Calculated properties

Calculations on diamond (carbon) with PBEsol, at 300 K with vibrations, on the crystal relaxed again in that yield a cell volume of 45.44 Å³, a number of atoms in the cell of 8 and a volume per atom of 5.680 Å³.
Calculations on monoclinic Sc5Ir (space group C2/m, no. 12) with DFT-r2SCAN yield a unit cell volume of 266.1 Å³, a number of atoms in the cell of 12 and a volume per atom of 22.17 Å³.
With r2SCAN+rVV10, we obtain for C14H11BrN2O4 (space group P-1) a volume of the unit cell of 628.5 Å³ and a number of formula units Z of 2.
With DFT-PBEsol, we obtain for monoclinic Rb2Zn2OS2 (space group C2/m, no. 12) a volume of the unit cell of 300.5 Å³ and a number of formula units Z of 2.
With MACE-MPA-0 (machine-learned potential), we obtain for tetragonal Sr2ZrTiO6 (space group P4/mbm, no. 127) a unit cell volume (20 atoms) of 265.6 Å³ and a volume per atom of 13.28 Å³.
Calculations on triclinic SnPtTa4Te12 (space group P-1, no. 2) with rev-vdW-DF2 yield a unit-cell volume (Z = 1) of 498.9 Å³.
With DFT-r2SCAN, we obtain for tetragonal Sr2CuGa2O7 (space group P-42_1m, no. 113) a volume of the conventional unit cell (Z = 2) of 350.9 Å³ and a volume per atom of 14.62 Å³.
With PET-OMat-S (machine-learned potential), we obtain for cubic KVCl6 (space group F-43m, no. 216) a cell volume (32 atoms) of 986.1 Å³ and a volume per atom of 30.81 Å³.